[DFT (r2SCAN)] ScB2C [Pbam]: Im ε_inter at ħω = 3 eV = 7.5, Im ε_inter at ħω = 5 eV = 7.4
[DFT (r2SCAN)] ThB2O5 [C2/c]: stiffness matrix element C46 = -4.1 GPa
[hybrid DFT (HSE06)] Rb2TeO2F4 [I4/m]: density ρ = 3.741 g/cc, mean NN distance = 2.124 Å
[DFT (PBEsol)] Zn2SiO4 [I-42d], P = 6 GPa: lowest zone-center optical phonon frequency (negative if imaginary) = 89.57 cm-1, mean electronic dielectric constant ε_∞ = 3.494, n_∞ (orientational average) = 1.869, birefringence Δn (n_e − n_o) = -0.025; vs measured: Zn2SiO4 (phase not stated) at ambient pressure: size of the birefringence = 0.009 (at 589 nm, biaxial form); Zn2SiO4 (willemite) at ambient pressure: refractive index = 1.691 (natural mineral)
[DFT (r2SCAN)] HfBe2 [P6/mmm]: net magnetic moment μ = 0.00 Bohr magnetons per atom
[PET-OMAD-S (machine-learned potential)] Ag2GeSSe2 [Cmc21], +2.4% biaxial strain in the (001) plane: strain energy per atom = 6.900 meV atom⁻¹, half-trace of the in-plane stress tensor (compression negative) = 1.839 GPa
[DFT (r2SCAN)] Pa2GeAs3 [P-4m2]: Bader volume averaged over Pa sites = 20.1 Å3, Bader volume averaged over Ge sites = 19.6 Å3, Bader volume averaged over As sites = 23.7 Å3
[HSEsol] orthorhombic FeS2, under biaxial strain of +1.5% in the (001) plane: calculated lowest direct bandgap = 2.929 eV
[r2SCAN with HSE06 band edges] Al17O21N3 [P1], C at the N position (C_{N}), site at 0.48 0.24 0.51, multiplicity 1, Wyckoff letter a: (3+/2+) thermodynamic transition level below the conduction band edge = 5.79 eV, (2+/+) thermodynamic transition level above the valence band edge = 1.24 eV, (2+/+) thermodynamic transition level below the conduction band edge = 4.63 eV, (+/0) thermodynamic transition level above the valence band edge = 1.42 eV, (+/0) thermodynamic transition level below the conduction band edge = 4.45 eV
[r2SCAN with HSE06 band edges] Mg3WO6 [R-3], Al at the Mg position (Al_{Mg}): unpaired-electron count n_unp at a net charge of +1 = 0.00, unpaired-electron count n_unp at a net charge of 0 = 1
[DFT (r2SCAN)] TiPdZn [P-3m1]: Im ε_inter at ħω = 0.5 eV = 90, Im ε_inter at ħω = 0.75 eV = 75, Im ε_inter at ħω = 1 eV = 49, Im ε_inter at ħω = 1.25 eV = 33, Im ε_inter at ħω = 1.5 eV = 25, Im ε_inter at ħω = 2 eV = 19
[DFT (r2SCAN)] TlCaO2Br [P21/m]: conduction-band density-of-states effective mass = 0.55 mₑ, effective density of states in the conduction band at room temperature = 1e+19 cm^-3, splitting between the lowest and second-lowest conduction bands = 1.40 eV, valence-band hole effective mass = 2.7 mₑ, m*_DOS,h = 4.0 mₑ, valence-band effective DOS at room temperature = 2e+20 cm^-3